{"formula": "Ga7BN8", "sg": "Cm", "case": "nitrogen vacancy, 4b site (0.08, 0.28, 0.53), under growth conditions most favorable to the defect", "xc": "r2SCAN with HSE06 band edges", "remark": "further charges may be stable", "defect formation energy E^f for a mid-gap Fermi level [eV]": 0.49}
{"formula": "Sr7LaFe8O24", "sg": "Pm-3m", "xc": "r2SCAN+U", "minimum iron–oxygen bond distance d_min [Å]": 1.92, "minimum lanthanum–oxygen bond distance d_min [Å]": 2.68, "minimum strontium–oxygen bond distance d_min [Å]": 2.72}
{"formula": "Sr4GaSb4", "sg": "P4_2/nmc", "xc": "r2SCAN+rVV10", "optical absorption per unit volume of a small spherical particle in water between 400 and 700 nm [μm²/μm³]": 9.6, "optical absorption per unit volume of a small spherical particle in water between 700 and 1350 nm [μm²/μm³]": 5.9}
{"formula": "monostrontium ruthenate (SrRuO3)", "sg": "Cmcm", "xc": "r2SCAN", "critical temperature for antiferromagnetic order [K]": 203, "magnetic ordering temperature in the mean-field approximation [K]": 458, "Curie–Weiss temperature [K]": -369, "energy span of the magnon dispersion [meV]": 143, "maximum magnon propagation speed [km s⁻¹]": 64, "experiment": "SrRuO3 (Pnma): Curie-Weiss temperature 164 K (polycrystal, Curie-Weiss fit)"}
{"formula": "Cu7Ge", "sg": "Fm-3m", "xc": "r2SCAN", "bulk modulus [GPa]": 154}
{"formula": "(110)-oriented B2 IrGa surface", "xc": "r2SCAN", "work function [eV]": 5.05}
{"formula": "Ti4Sn2C", "sg": "I4/mmm", "xc": "r2SCAN", "Ti-3d N(E_F) per eV per Ti atom": 0.65, "Sn-5s N(E_F) per eV per Sn atom": 0.005, "Sn-5p N(E_F) per eV per Sn atom": 0.076, "C-2p N(E_F) per eV per C atom": 0.019}
{"formula": "Fe2CoPt2Ni3", "sg": "Pmmm", "case": "uniaxially strained by -0.75% along [100]", "xc": "EAM (force field)", "strain energy [meV/atom]": 0.126, "uniaxial tensile stress (negative in compression) [GPa]": -0.443}
{"formula": "Ruddlesden–Popper Nd2Ti2O5S2", "case": "fluorine-for-sulfur substitution", "xc": "r2SCAN with HSE06 band edges", "remark": "further charges may be stable; 4f levels left out", "donor level (0/+) below E_c [eV]": 0.00}
{"formula": "Ta2Ru3Sn2", "sg": "R3m", "xc": "r2SCAN", "maximum thickness-shear-mode (TSM) coupling coefficient k² [%]": 2.5, "maximum effective transverse piezoelectric stress constant of a clamped thin film [C m⁻²]": 1.60, "maximum energy harvesting figure of merit [GPa]": 5.6}
{"formula": "K3NaCd2F9", "sg": "P-3m1", "xc": "r2SCAN", "net magnetization [T]": 0.048, "P(E_F) [%]": -100}
{"formula": "Hf5Rh6In", "sg": "Immm", "xc": "r2SCAN", "5d-projected electron count per Hf site in the occupied bands": 2.8, "hafnium 5d band centre (filled states only, Fermi level at zero) [eV]": -3.37, "4d-projected electron count per Rh site in the occupied bands": 8.3, "rhodium 4d band centre (filled states only, Fermi level at zero) [eV]": -3.31, "5s-projected electron count per In site in the occupied bands": 1.1, "indium 5s band centre (filled states only, Fermi level at zero) [eV]": -6.99}
{"formula": "(101)-oriented CuGaTeSe surface", "sg": "I2_12_12_1", "case": "terminated by Cu over Se, from the bulk band edges", "xc": "HSE06", "surface IP [eV]": 5.31}
{"formula": "NbMoW10", "sg": "P-1", "xc": "PBEsol", "cell volume per atom [Å³/atom]": 15.8}
{"formula": "Bi4Te", "sg": "P-3m1", "xc": "r2SCAN+rVV10", "magnetic moment per atom [μB per atom]": 0.00}
{"formula": "NaY3Se4", "sg": "I4/mmm", "xc": "r2SCAN", "cell volume per atom [Å³/atom]": 24.1}
{"formula": "La2Zn7Ge", "sg": "P-4m2", "xc": "r2SCAN", "cell volume per atom [Å³/atom]": 19.4}
{"formula": "Ni5Ge", "sg": "Cmme", "xc": "r2SCAN", "largest spin magnetic moment in an atom-centered sphere [μB]": 0.62}
{"formula": "ScRhAg2", "sg": "I4/mmm", "xc": "PET-OMat-S (machine-learned potential)", "E_form [eV/atom]": -0.40}
{"formula": "CaScAuTe3", "sg": "P2_1/m", "xc": "HSE06", "calculated lowest direct bandgap [eV]": 0.398}
{"formula": "CdSn2O2Br2", "sg": "C2/m", "case": "two-dimensional (2D) nanosheet, 2L", "xc": "r2SCAN+rVV10", "cleavage energy E_cl [J/m²]": 0.29}
{"formula": "aluminium monoselenide (AlSe)", "sg": "P6_3mc", "case": "300 K", "xc": "r2SCAN+rVV10", "median free path of the heat carriers [nm]": 100, "median v_g of heat-carrying phonons [km s⁻¹]": 2.5, "median relaxation time of heat-carrying phonons [ps]": 38}
{"formula": "TaRuGe", "sg": "P-6m2", "xc": "PET-OMAD-S (machine-learned potential)", "bulk modulus [GPa]": 220}
{"formula": "Ir2Ni2Cu2AlGa5", "sg": "I4mm", "case": "at 16 GPa", "xc": "PET-OMAD-S (machine-learned potential)", "cell volume per atom [Å³/atom]": 11.9}
{"formula": "HfZrS2Se2", "sg": "Cm", "xc": "HSE12s", "calculated band gap [eV]": 1.36}
{"formula": "TiNiIr", "sg": "P6_3/mmc", "xc": "r2SCAN", "critical temperature for superconductivity with Coulomb parameter μ* = 0.10 [K]": 0.82, "critical temperature for superconductivity with Coulomb parameter μ* = 0.16 [K]": 0.11}
{"formula": "Ba2Cu2HfSe5", "sg": "C2/m", "xc": "r2SCAN + spin-orbit coupling", "remark": "The undoped crystal's own electrons and holes change the coefficient by 10 μV/K or more up to 10¹⁸ per cm³ at 300 K, up to 10¹⁹ at 600 K and up to 10²⁰ at 900 K, and the second set's often at heavier doping and lower temperature too. Those values, of which some even have their sign reversed, hang on the gap, and on giving electrons and holes the same relaxation time. r2SCAN usually makes a gap too narrow. HSE06 gives these bands a gap of 0.67 eV", "ratio of electrical conductivity to relaxation time along the highest-conductivity axis at 300 K without doping [×10¹⁸ per Ω m s]": 0.054, "ratio of electrical conductivity to relaxation time along the highest-conductivity axis at 600 K without doping [×10¹⁸ per Ω m s]": 1.1, "ratio of electrical conductivity to relaxation time along the highest-conductivity axis at 900 K without doping [×10¹⁸ per Ω m s]": 4.0, "undoped electrical conductivity over relaxation time along the second principal axis at 300 K [×10¹⁸ per Ω m s]": 0.024, "undoped electrical conductivity over relaxation time along the second principal axis at 600 K [×10¹⁸ per Ω m s]": 0.42, "undoped electrical conductivity over relaxation time along the second principal axis at 900 K [×10¹⁸ per Ω m s]": 1.4}
{"formula": "romarchite (stannous oxide)", "xc": "r2SCAN+rVV10", "modulus of rigidity [GPa]": 29.8, "Young's modulus of elasticity [GPa]": 73.6, "lateral contraction ratio ν": 0.23, "crystallographic density D_x [g/cm3]": 6.52, "bulk modulus (K) [GPa]": 34.7, "A_U": 6.3, "experiment": "density 6.446 g/cm³ (tetragonal, 273 K), bulk modulus 35 GPa"}
{"formula": "Rb2Sr(SeO4)2", "sg": "R-3m", "case": "n-type conduction", "xc": "r2SCAN + spin-orbit coupling", "maximum S²σ/τ at 300 K [×10¹⁰ W/(m K² s)]": 3.0, "maximum S²σ/τ at 600 K [×10¹⁰ W/(m K² s)]": 8.1, "maximum S²σ/τ at 900 K [×10¹⁰ W/(m K² s)]": 14}
{"formula": "silver orthovanadate (Ag3VO4)", "sg": "Pmn2_1", "xc": "r2SCAN", "E_form [eV/atom]": -1.23}
{"formula": "BaLa5Se6", "sg": "C2/m", "xc": "r2SCAN+rVV10", "bare intraband plasma frequency ħω_p [eV]": 4.34, "minimum unscreened ħω_p over polarizations [eV]": 4.14, "lowest volume plasmon energy E_p [eV]": 11.05, "solar absorptivity of the opaque material [%]": 49, "visible transmittance T_vis at a film thickness of 10 nm [%]": 71, "width of the energy range where the principal components of Re ε differ in sign [eV]": 0.00}
{"formula": "Ti0.68Bi0.32Ox glass", "xc": "r2SCAN+rVV10", "remark": "a learned potential made the glass", "Born effective charge averaged over Bi atoms [e]": 4.60, "Born effective charge averaged over O atoms [e]": -2.72, "Born effective charge averaged over Ti atoms [e]": 5.15}